| Crystal | Space group | Functional | Result |
|---|---|---|---|
| Ta<sub>4</sub>W<sub>3</sub> intermetallic | I4/mmm, no. 139 | r2SCAN | imaginary part of the dielectric constant due to interband transitions at 0.5 eV 36; imaginary part of the dielectric constant due to interband transitions at 0.75 eV 25; imaginary part of the dielectric constant due to interband transitions at 1 eV 23; imaginary part of the dielectric constant due to interband transitions at 1.25 eV 18; imaginary part of the dielectric constant due to interband transitions at 1.5 eV 18; imaginary part of the dielectric constant due to interband transitions at 2 eV 20 |
| strontium rhodium silicide SrRh<sub>2</sub>Si<sub>2</sub> | Fddd, no. 70 | r2SCAN | imaginary part of the dielectric constant due to interband transitions at 0.5 eV 53; imaginary part of the dielectric constant due to interband transitions at 0.75 eV 37; imaginary part of the dielectric constant due to interband transitions at 1 eV 31; imaginary part of the dielectric constant due to interband transitions at 1.25 eV 23; imaginary part of the dielectric constant due to interband transitions at 1.5 eV 13; imaginary part of the dielectric constant due to interband transitions at 2 eV 8.1 |
| hafnium tantalum carbide Hf<sub>3</sub>TaC<sub>4</sub> | Cmmm, no. 65 | r2SCAN | imaginary part of the dielectric constant due to interband transitions at 3 eV 11; imaginary part of the dielectric constant due to interband transitions at 5 eV 10 |
| MgVIr<sub>2</sub> intermetallic | P4/mmm, no. 123 | r2SCAN | imaginary part of the dielectric constant due to interband transitions at 3 eV 22; imaginary part of the dielectric constant due to interband transitions at 5 eV 10 |
| Ta<sub>4</sub>Cr intermetallic | I4/m, no. 87 | r2SCAN | imaginary part of the dielectric constant due to interband transitions at 0.5 eV 96; imaginary part of the dielectric constant due to interband transitions at 0.75 eV 57; imaginary part of the dielectric constant due to interband transitions at 1 eV 45; imaginary part of the dielectric constant due to interband transitions at 1.25 eV 27; imaginary part of the dielectric constant due to interband transitions at 1.5 eV 19; imaginary part of the dielectric constant due to interband transitions at 2 eV 19 |
| Pd<sub>4</sub>Ag<sub>3</sub>Sn intermetallic | I4/mmm, no. 139 | r2SCAN | imaginary part of the dielectric constant due to interband transitions at 0.5 eV 47; imaginary part of the dielectric constant due to interband transitions at 0.75 eV 42; imaginary part of the dielectric constant due to interband transitions at 1 eV 25; imaginary part of the dielectric constant due to interband transitions at 1.25 eV 19; imaginary part of the dielectric constant due to interband transitions at 1.5 eV 18; imaginary part of the dielectric constant due to interband transitions at 2 eV 14 |
| BaSr2AsN | P4/mmm | r2SCAN+rVV10 | imaginary part of the dielectric constant due to interband transitions at 3 eV 7.0; imaginary part of the dielectric constant due to interband transitions at 5 eV 5.2 |
| Ti<sub>4</sub>Fe<sub>3</sub>Ni intermetallic | Pmmm, no. 47 | r2SCAN | imaginary part of the dielectric constant due to interband transitions at 3 eV 21; imaginary part of the dielectric constant due to interband transitions at 5 eV 12 |
| L12 Ni<sub>3</sub>Pd | - | r2SCAN | imaginary part of the dielectric constant due to interband transitions at 3 eV 8.2; imaginary part of the dielectric constant due to interband transitions at 5 eV 4.7 |
| Li7Sn3 | P21/m | r2SCAN | imaginary part of the dielectric constant due to interband transitions at 3 eV 19; imaginary part of the dielectric constant due to interband transitions at 5 eV 5.2 |
| MgZrCu<sub>2</sub> intermetallic | P6<sub>3</sub>/mmc, no. 194 | r2SCAN | imaginary part of the dielectric constant due to interband transitions at 0.5 eV 48; imaginary part of the dielectric constant due to interband transitions at 0.75 eV 36; imaginary part of the dielectric constant due to interband transitions at 1 eV 33; imaginary part of the dielectric constant due to interband transitions at 1.25 eV 25; imaginary part of the dielectric constant due to interband transitions at 1.5 eV 16; imaginary part of the dielectric constant due to interband transitions at 2 eV 15 |
| lanthanum magnesium antimonide LaMgSb<sub>2</sub> | P4/nmm, no. 129 | r2SCAN+rVV10 | imaginary part of the dielectric constant due to interband transitions at 3 eV 16; imaginary part of the dielectric constant due to interband transitions at 5 eV 9.6 |
| CaCu9Sn2 | P4/mbm | r2SCAN | imaginary part of the dielectric constant due to interband transitions at 0.5 eV 95; imaginary part of the dielectric constant due to interband transitions at 0.75 eV 87; imaginary part of the dielectric constant due to interband transitions at 1 eV 58; imaginary part of the dielectric constant due to interband transitions at 1.25 eV 34; imaginary part of the dielectric constant due to interband transitions at 1.5 eV 28; imaginary part of the dielectric constant due to interband transitions at 2 eV 24 |
| ScHfAl<sub>6</sub> intermetallic | P4/mmm, no. 123 | r2SCAN | imaginary part of the dielectric constant due to interband transitions at 3 eV 21; imaginary part of the dielectric constant due to interband transitions at 5 eV 12 |
| AgGa<sub>14</sub>Al intermetallic | P4/mmm, no. 123 | r2SCAN | imaginary part of the dielectric constant due to interband transitions at 3 eV 5.2; imaginary part of the dielectric constant due to interband transitions at 5 eV 1.2 |
| YNi<sub>5</sub>Zn<sub>7</sub> intermetallic | Imm2, no. 44 | r2SCAN | imaginary part of the dielectric constant due to interband transitions at 0.5 eV 104; imaginary part of the dielectric constant due to interband transitions at 0.75 eV 54; imaginary part of the dielectric constant due to interband transitions at 1 eV 39; imaginary part of the dielectric constant due to interband transitions at 1.25 eV 26; imaginary part of the dielectric constant due to interband transitions at 1.5 eV 22; imaginary part of the dielectric constant due to interband transitions at 2 eV 18 |
| La2Ni4AlGe3 | P-4m2 | r2SCAN | imaginary part of the dielectric constant due to interband transitions at 0.5 eV 83; imaginary part of the dielectric constant due to interband transitions at 0.75 eV 37; imaginary part of the dielectric constant due to interband transitions at 1 eV 23; imaginary part of the dielectric constant due to interband transitions at 1.25 eV 16; imaginary part of the dielectric constant due to interband transitions at 1.5 eV 15; imaginary part of the dielectric constant due to interband transitions at 2 eV 14 |
| Pd12In3Sn | P4/mmm | r2SCAN | imaginary part of the dielectric constant due to interband transitions at 3 eV 11; imaginary part of the dielectric constant due to interband transitions at 5 eV 5.2 |
| RhRuO4 | I41md | r2SCAN | imaginary part of the dielectric constant due to interband transitions at 0.5 eV 31; imaginary part of the dielectric constant due to interband transitions at 0.75 eV 20; imaginary part of the dielectric constant due to interband transitions at 1 eV 18; imaginary part of the dielectric constant due to interband transitions at 1.25 eV 20; imaginary part of the dielectric constant due to interband transitions at 1.5 eV 13; imaginary part of the dielectric constant due to interband transitions at 2 eV 7.8 |
| BaAg2Zn4 | I4/mmm | r2SCAN | imaginary part of the dielectric constant due to interband transitions at 0.5 eV 83; imaginary part of the dielectric constant due to interband transitions at 0.75 eV 46; imaginary part of the dielectric constant due to interband transitions at 1 eV 25; imaginary part of the dielectric constant due to interband transitions at 1.25 eV 25; imaginary part of the dielectric constant due to interband transitions at 1.5 eV 27; imaginary part of the dielectric constant due to interband transitions at 2 eV 24 |
| tantalum niobium gallium boride TaNbGaB | P-3m1, no. 164 | r2SCAN | imaginary part of the dielectric constant due to interband transitions at 0.5 eV 32; imaginary part of the dielectric constant due to interband transitions at 0.75 eV 28; imaginary part of the dielectric constant due to interband transitions at 1 eV 27; imaginary part of the dielectric constant due to interband transitions at 1.25 eV 26; imaginary part of the dielectric constant due to interband transitions at 1.5 eV 21; imaginary part of the dielectric constant due to interband transitions at 2 eV 18 |
| NbMnB | P-62m | r2SCAN | imaginary part of the dielectric constant due to interband transitions at 3 eV 35; imaginary part of the dielectric constant due to interband transitions at 5 eV 13 |
| La<sub>3</sub>Ni<sub>4</sub>Ga<sub>7</sub> intermetallic | C2/m, no. 12 | r2SCAN | imaginary part of the dielectric constant due to interband transitions at 0.5 eV 83; imaginary part of the dielectric constant due to interband transitions at 0.75 eV 54; imaginary part of the dielectric constant due to interband transitions at 1 eV 46; imaginary part of the dielectric constant due to interband transitions at 1.25 eV 37; imaginary part of the dielectric constant due to interband transitions at 1.5 eV 29; imaginary part of the dielectric constant due to interband transitions at 2 eV 21 |
| LaPd<sub>2</sub>Al<sub>3</sub> intermetallic | Cmcm, no. 63 | r2SCAN | imaginary part of the dielectric constant due to interband transitions at 0.5 eV 54; imaginary part of the dielectric constant due to interband transitions at 0.75 eV 38; imaginary part of the dielectric constant due to interband transitions at 1 eV 28; imaginary part of the dielectric constant due to interband transitions at 1.25 eV 26; imaginary part of the dielectric constant due to interband transitions at 1.5 eV 24; imaginary part of the dielectric constant due to interband transitions at 2 eV 19 |
| SrAu<sub>6</sub>Zn intermetallic | P4/mmm, no. 123 | r2SCAN | imaginary part of the dielectric constant due to interband transitions at 3 eV 6.6; imaginary part of the dielectric constant due to interband transitions at 5 eV 4.7 |
| Pt6ZnSn | P4/mmm | r2SCAN | imaginary part of the dielectric constant due to interband transitions at 3 eV 15; imaginary part of the dielectric constant due to interband transitions at 5 eV 7.7 |
| Sn2Se2S | Cmc21 | r2SCAN+rVV10 | imaginary part of the dielectric constant due to interband transitions at 3 eV 16; imaginary part of the dielectric constant due to interband transitions at 5 eV 8.4 |
| Sr3Pd4Al7 | C2/m | r2SCAN | imaginary part of the dielectric constant due to interband transitions at 0.5 eV 98; imaginary part of the dielectric constant due to interband transitions at 0.75 eV 52; imaginary part of the dielectric constant due to interband transitions at 1 eV 30; imaginary part of the dielectric constant due to interband transitions at 1.25 eV 23; imaginary part of the dielectric constant due to interband transitions at 1.5 eV 16; imaginary part of the dielectric constant due to interband transitions at 2 eV 11 |
| La3SnO | C2/m | r2SCAN+rVV10 | imaginary part of the dielectric constant due to interband transitions at 3 eV 9.1; imaginary part of the dielectric constant due to interband transitions at 5 eV 5.7 |
| Ba<sub>2</sub>IrGa<sub>3</sub> intermetallic | P6<sub>3</sub>/mmc, no. 194 | r2SCAN | imaginary part of the dielectric constant due to interband transitions at 3 eV 12; imaginary part of the dielectric constant due to interband transitions at 5 eV 6.8 |
| TiNb5Pt2 | P-4m2 | r2SCAN | imaginary part of the dielectric constant due to interband transitions at 3 eV 16; imaginary part of the dielectric constant due to interband transitions at 5 eV 13 |
| Y<sub>3</sub>IrPt<sub>2</sub>Zn<sub>3</sub> intermetallic | P-62m, no. 189 | r2SCAN | imaginary part of the dielectric constant due to interband transitions at 3 eV 13; imaginary part of the dielectric constant due to interband transitions at 5 eV 6.7 |